1. Au<sub>2</sub>HgGeS<sub>2</sub>Se<sub>2</sub> [C2, #5]: DFT (PBEsol) volume of the conventional unit cell 386.0 Å³, number of formula units Z 2
2. elpasolite Rb<sub>2</sub>KCoF<sub>6</sub>: DFT (r2SCAN) volume of the conventional unit cell (40 atoms) 651.2 Å³, volume per atom 16.28 Å³
3. Tm<sub>2</sub>MgPt<sub>2</sub> [P4/mbm, #127]: DFT (PBE) volume of the conventional unit cell (Z = 2) 215.5 Å³
4. NaCu<sub>2</sub>AsS<sub>4</sub> [I-42m, #121]: HSE06+D3 volume of the conventional unit cell (16 atoms) 309.0 Å³
5. K2PdSe2 [Immm]: DFT (r2SCAN) volume of the conventional unit cell (Z = 2) 271.4 Å³
6. TaTi2Mo9 [Immm]: EAM (force field) volume of the conventional unit cell 385.0 Å³, number of atoms in the cell 24, volume per atom 16.04 Å³
7. ramsdellite TiO2 [Pnma]: DFT (r2SCAN) volume of the conventional unit cell (Z = 4) 136.0 Å³
8. Sr3Sn2As4 [C2/c]: r2SCAN+rVV10 volume of the conventional unit cell 1092 Å³, number of atoms in the cell 36
9. YScAlN<sub>3</sub> [Imm2, #44]: DFT (PBE) volume of the conventional unit cell 141.3 Å³, number of formula units Z 2, volume per atom 11.78 Å³
10. GeF<sub>2</sub> [Pnma, #62]: MACE-MPA-0+D3(BJ) (machine-learned potential) volume of the conventional unit cell 209.2 Å³, number of atoms in the cell 12
11. TaW5Mo [Fmm2]: MACE-MPA-0 (machine-learned potential) volume of the conventional unit cell (28 atoms) 456.2 Å³
12. AuAg [P4/nmm, #129]: DFT (r2SCAN) volume of the conventional unit cell 69.53 Å³, number of formula units Z 2, volume per atom 17.38 Å³
13. Mg<sub>2</sub>SbAsTe<sub>4</sub>Br<sub>2</sub> [Cm, #8]: DFT (PBEsol) volume of the conventional unit cell 597.6 Å³, number of formula units Z 2, volume per atom 29.88 Å³
14. BP<sub>3</sub>O<sub>6</sub>N<sub>2</sub> [P1, #1]: DFT (r2SCAN) volume of the conventional unit cell (12 atoms) 138.1 Å³
15. KZr2O2N [P63mc]: DFT (PBEsol) volume of the conventional unit cell 158.0 Å³, number of formula units Z 2
16. Mg<sub>3</sub>Hg<sub>5</sub>S<sub>6</sub>Se<sub>2</sub> [P3m1, #156]: SG4 volume of the conventional unit cell 403.1 Å³, number of atoms in the cell 16, volume per atom 25.20 Å³
17. BaGeO<sub>3</sub> [P2<sub>1</sub>2<sub>1</sub>2<sub>1</sub>, #19]: hybrid DFT (HSE06) volume of the conventional unit cell (20 atoms) 342.8 Å³
18. Ba<sub>2</sub>Mg<sub>6</sub>SnSi<sub>2</sub> [Cm, #8]: DFT (PBEsol) volume of the conventional unit cell (Z = 4) 1161 Å³
19. CuPtF6 [R-3]: DFT (PBEsol) volume of the conventional unit cell (hexagonal axes) 294.6 Å³, number of formula units Z 3, volume per atom 12.27 Å³
20. cinnabar-type CdTe: DFT (PBE) volume of the conventional unit cell 193.6 Å³, number of atoms in the cell 6, volume per atom 32.26 Å³
21. B2 TiNi [Pm-3m]: r2SCANh volume of the conventional unit cell (Z = 1) 27.38 Å³
22. TaTiPt<sub>10</sub> [C2/m, #12]: SevenNet-l3i5 (machine-learned potential) volume of the conventional unit cell (24 atoms) 377.1 Å³
23. NpPd<sub>2</sub>Si<sub>2</sub> [I4/mmm, #139]: DFT (PBEsol) volume of the conventional unit cell 164.0 Å³, number of atoms in the cell 10
24. Ti2WPd [Immm]: DFT (r2SCAN) volume of the conventional unit cell (Z = 2) 123.8 Å³
25. KCuTeO5 [P21/m]: r2SCAN+rVV10 volume of the conventional unit cell 240.2 Å³, number of formula units Z 2
26. Pb3Sn2Se5 [Immm]: hybrid DFT (HSE06) volume of the conventional unit cell (Z = 2) 571.0 Å³, volume per atom 28.55 Å³
27. Rb<sub>2</sub>ZnHgF<sub>6</sub> [Fm-3m, #225]: HSE12 volume of the conventional unit cell 652.9 Å³, number of atoms in the cell 40, volume per atom 16.32 Å³
28. tetragonal BiOCl [P4/nmm, #129]: rev-vdW-DF2 volume of the conventional unit cell (6 atoms) 112.8 Å³, volume per atom 18.79 Å³
29. Y<sub>3</sub>InO<sub>6</sub> [R-3, #148]: r2SCANh volume of the conventional unit cell (hexagonal axes, 60 atoms) 863.4 Å³
30. Ba<sub>4</sub>Pu<sub>2</sub>HfO<sub>10</sub> [P2<sub>1</sub>/c, #14]: r2SCAN+rVV10 volume of the conventional unit cell (34 atoms) 566.1 Å³
31. Y<sub>2</sub>Ge<sub>2</sub>O<sub>7</sub> [C2/m, #12]: SevenNet-l3i5 (machine-learned potential) volume of the conventional unit cell 320.1 Å³, number of atoms in the cell 22
32. AlMo<sub>4</sub>N<sub>5</sub> [R3m, #160]: DFT (r2SCAN) volume of the conventional unit cell (hexagonal axes) 1165 Å³, number of atoms in the cell 120, volume per atom 9.710 Å³